Calculated properties

At the r²SCAN level, Sn$_2$Zn$_2$As$_3$N in C2, #5 shows a mean phonon frequency (Zn) of 148 cm-1, a mean phonon frequency (Sn) of 144 cm-1, a mean phonon frequency (As) of 174 cm-1 and a mean phonon frequency (N) of 469 cm-1. According to r²SCAN, ScGa in Cmcm has a mean phonon frequency (Sc) of 179 cm-1 and a mean phonon frequency (Ga) of 154 cm-1. According to r²SCAN+U, VCr$_2$ScO$_6$ in R3, #146 has a mean phonon frequency (Sc) of 286 cm-1, a mean phonon frequency (Cr) of 311 cm-1, a mean phonon frequency (V) of 285 cm-1 and a mean phonon frequency (O) of 462 cm-1. According to r²SCAN+rVV10, C$_8$H$_4$MnO$_4$ in P2/c, #13 has a mean phonon frequency (Mn) of 193 cm-1, a mean phonon frequency (H) of 1660 cm-1, a mean phonon frequency (C) of 886 cm-1 and a mean phonon frequency (O) of 507 cm-1.